{"formula": "orthorhombic GeSiO4", "sg": "Cmmm", "xc": "HSE06+BSE", "index of refraction at 589 nm (excitons included)": 1.950}
{"formula": "Bi2SiO5", "sg": "Cmc21", "xc": "HSE06+BSE", "index of refraction at 589 nm (excitons included)": 2.296}
{"formula": "trigonal strontium calcium telluride (Sr2CaTe3)", "sg": "P-3m1", "xc": "G0W0+BSE", "index of refraction at 589 nm (excitons included)": 2.621}
{"formula": "sinoite (Si2N2O)", "case": "under biaxial strain of +3% in the (001) plane", "xc": "HSE06+BSE", "index of refraction at 589 nm (excitons included)": 1.931, "experiment": "unstrained Si2N2O (sinoite, Cmc21): refractive index = 1.855 (at 589 nm, greatest principal value)"}
{"formula": "trigonal yttrium scandium copper oxide (YScCu2O4)", "sg": "P-3m1", "case": "under biaxial strain of -3.6% in the (0001) plane", "xc": "HSE06+BSE", "index of refraction at 589 nm (excitons included)": 2.403}
{"formula": "zinc-blende MgSe", "xc": "HSE06+BSE", "index of refraction at 589 nm (excitons included)": 2.449, "experiment": "MgSe (rock salt, Fm-3m): refractive index = 2.44 (at 589 nm)"}
{"formula": "alpha-Si3N4", "case": "under biaxial strain of +1.5% in the (11-20) plane", "xc": "HSE06+BSE", "index of refraction at 589 nm (excitons included)": 2.108, "experiment": "unstrained Si3N4 (α, P31c): refractive index = 2.1 (single crystal)"}
{"formula": "Ba2SrCl6", "sg": "P-62m", "case": "+4.5% shear strain between [1-100] and [0001]", "xc": "HSE06+BSE", "index of refraction at 589 nm (excitons included)": 1.963}
{"formula": "Ba2ZrPbO6", "sg": "Fm-3m", "case": "-0.5% uniaxial strain along [111]", "xc": "HSE06+BSE", "index of refraction at 589 nm (excitons included)": 2.224}
{"formula": "KLiO", "sg": "Cmce", "case": "+2.25% shear strain between [100] and [010]", "xc": "G0W0+BSE", "index of refraction at 589 nm (excitons included)": 1.834}